{"formula": "Ni2RuPtSi2", "sg": "P4mm, No. 99", "xc": "HSE06", "unit cell volume [Å³]": 73.07, "number of atoms in the cell": 6}